DFT results

In₂GeS₄ (C2/m, no. 12)
functional: r²SCAN
net magnetisation: 0.00 μB per formula unit

MnLi₂TeO₆ (R3, no. 146)
functional: GGA-PBE
net magnetic moment: 3.0 μB per formula unit

PbTeO₃ (C2/c, no. 15)
functional: r²SCAN
net magnetic moment: 0.00 μB per formula unit

NiLu₂O₅ (P4₂/mbc, no. 135)
functional: r2SCAN+U
total spin moment per formula unit: 0.00 μB

LiNaGeP₂ (P2/m, no. 10)
functional: r²SCAN
total magnetic moment per formula unit: 0.00 μB

NiMnF4 (Cmmm)
functional: GGA-PBE
total magnetic moment per formula unit: 3.0 μB

TiMn2Al (Fm-3m)
functional: vdW-DF-cx
remark: doubtful
magnetic moment per formula unit: 2.97 μB

Zn₆Ag₁₂Mg (R3̄, no. 148)
functional: r²SCAN
total spin moment per formula unit: 0.00 μB

In₂Se₃ (Cc, no. 9)
functional: r2SCAN+rVV10
total spin moment per formula unit: 0.00 μB

Nb₂CrO₆ (P4₂/mnm, no. 136)
functional: r2SCAN+U
net magnetisation: 0.00 μB per formula unit

VMnTe₂ (P3̄m1, no. 164)
functional: r2SCAN+rVV10
total spin moment: 0.00 μB per formula unit

Ge2TeSe2 (Cc)
functional: r2SCAN+rVV10
net moment per formula unit: 0.00 μB

CoLu (Pm3̄m, no. 221)
functional: r²SCAN
magnetic moment per formula unit: 0.00 μB

CsLiMnTe2 (I-4m2)
functional: r2SCAN+rVV10
total spin moment per formula unit: 0.00 μB

VSi2 (Cmcm)
functional: r²SCAN
total magnetic moment per formula unit: 0.00 μB

NiFeB₂ (Amm2, no. 38)
functional: LDA
remark: other calculations of this phase find no net moment
total spin moment per formula unit: 0.69 μB